Computed values

According to HSE06 hybrid DFT, NiRh$_{2}$F$_{11}$ (nickel rhodium fluoride) (Iba2) has a calculated band gap energy E$_{g}$ of the free-standing monolayer of 0.43 eV.
According to HSE06 hybrid DFT, AuPSe$_{3}$Sn (P$\bar{1}$) has a calculated band gap energy E$_{g}$ of the free-standing monolayer of 1.59 eV.
According to HSE06 hybrid DFT, C20H12FeN8Pt (P-1) has a calculated band gap energy E$_{g}$ of the free-standing monolayer of 2.59 eV.
According to HSE06 hybrid DFT, PaSbSe4 (C2/m) has a calculated band gap energy E$_{g}$ of the free-standing monolayer of 1.74 eV.
According to r2SCAN+rVV10, Ta$_{2}$IrSe$_{6}$ (tantalum iridium selenide) (C2/m) has a calculated band gap energy E$_{g}$ of the free-standing monolayer of 0.00 eV.
According to HSE06 hybrid DFT, MoSe$_{2}$ (molybdenum(IV) selenide) (P6$_{3}$/mmc) has a calculated band gap energy E$_{g}$ of the free-standing monolayer of 1.90 eV.
At the HSE06 hybrid DFT level, K$_{2}$CaSn$_{2}$S$_{4}$ (potassium calcium tin sulfide) (C2/m) shows a calculated band gap energy E$_{g}$ of the free-standing monolayer of 2.95 eV.
At the HSE06 hybrid DFT level, AsS$_{2}$Te (P1) shows a calculated band gap energy E$_{g}$ of the free-standing monolayer of 2.85 eV.